Q: What does DFT-r2SCAN give for Si$_4$C$_3$Ge in P-43m, No. 215?
A: The unit cell volume is 101.2 Å³ and the number of atoms in the cell is 8.

Q: What does SCAN give for Zr2NbAu in P4/mmm?
A: The unit cell volume is 78.47 Å³ and the number of atoms in the cell is 4.

Task: estimate the MACE-MPA-0 (machine-learned potential) result for CsRbLi$_2$Sn$_2$S$_4$ in Cm, No. 8.
Answer: unit cell volume 598.8 Å³ and number of formula units Z 2

Q: What does r²SCAN+D3(BJ) give for C$_7$H$_6$FN$_3$O$_4$S$_2$ in P1, No. 1 (remark: doubtful: the cell isn't fully relaxed)?
A: The unit cell volume (23 atoms) is 251.0 Å³.